Calculated properties

Compound & Symmetry & System & Method & Remark & Result \\
\hline
ordered NaSe₀.₅S₀.₅ & P6̄m2 & - & DFT-r2SCAN & - & average QTAIM charge of Na 0.86 e; average QTAIM charge of Se -0.85 e; average QTAIM charge of S -0.86 e \\
Ca6 N1 S1 Sn2 & Fm3̄m & In(Sn) center, 1 out of 8 & DFT-PBEsol & - & DOS within ~0.4 eV of EF 0.490 states/eV per atom \\
Ca3 Mg1 N6 Np2 & C2/m & - & DFT-r2SCAN & - & net magnetization 0.3 μB per atom \\
Cl6 Ge1 Sr2 & P2₁/c & - & r²SCAN+rVV10 & - & hole effective mass at 2° from [101̄] 2.7 m_e; hole mass along the b-axis 7.7 m_e; mh* (22° from a*) 8.1 m_e \\
Bi2 Ca1 O4 & C2/c & - & DFT-r2SCAN & - & crystal density 7.01 g/cc; formation energy ΔEcp relative to the most competing phases -13 meV/atom; cohesive energy Ec 4.45 eV atom⁻¹ \\
Pb1 Sn1 Te2 & R3m & (011̄8) surface, Pb-terminated, with Te beneath, from the bulk band edges & r²SCAN+rVV10 & - & surface IP 4.0 eV \\
Co3 Cu1 Ta2 & R3̄m & +4.5% shear, axes [0001] and [11̄00] & EAM (force field) & without LO-TO splitting & maximum zone-center phonon frequency (no LO-TO splitting) 416 cm⁻¹ \\
Ag2 Al1 Au4 Y1 & R3̄m & - & DFT-r2SCAN & elastically unstable & C11 160 GPa; C12 101 GPa; C13 84.0 GPa; C33 178 GPa; C44 -2.0 GPa; C14 -3.9 GPa \\
Ca5 Ge4 O16 Zn3 & P1̄ & - & DFT-r2SCAN & - & crystal density 4.21 g/cc; formation energy ΔEcp relative to the most competing phases 18 meV/atom; cohesive energy Ec 5.10 eV atom⁻¹ \\
Ca1 Co2 Ru4 Sb7 Ta3 Ti1 V2 & R3m & - & DFT-r2SCAN & - & incompressibility 123 GPa \\
Au1 Pt8 & I4/mmm & neutral Au(Pt) center (next to 1 Au and 11 Pt), supercell of 27 atoms & TASK & - & DOS within ~0.4 eV of EF 1.323 states/eV per atom \\
Cr1 Nb1 O6 Sr2 & C2/m & under uniaxial strain of +1% in the [010] direction & DFT-r2SCAN & not the ground state & net magnetization 0.3 μB per atom \\
LaMnSi & P4/nmm & - & DFT-HSE06 & doubtful & minimum optical phonon frequency ω_min at the Γ point (imaginary modes negative) 103.0 cm⁻¹ \\
Al2 Ga1 In1 P4 & I4̄2m & (100) surface, thickness t = 13.9 Å & DFT-r2SCAN & - & E_surf 1.2 J/m2 \\
Ca2 Ir1 Mn1 O6 & P2₁/c & - & DFT-r2SCAN & - & largest atom-resolved magnetic moment 2.64 Bohr magnetons; magnetization 0.21 T; abs(P(EF)) 100 %; energy change from FM to the most stable non-FM ordering 23 meV per magnetic atom \\
half-Heusler HoPdBi & - & - & DFT-r2SCAN & - & incompressibility 90 GPa \\